First-principles data

Formula, Space group, Method, Calculated energy band gap [eV], expt.
actinium scandium tungsten oxide AcScWO6, #163, DFT-r2SCAN, 3.79, -
barium titanium oxide BaTiO3, #12, DFT-HSE06, 5.35, BaTiO3 (tetragonal perovskite): band gap = 3.2 eV (approximate value)
Pb2B2O5, #1, DD-RSH-CAM with spin-orbit coupling, 4.47, -
B6AlPSb6, #44, HISS, 1.41, -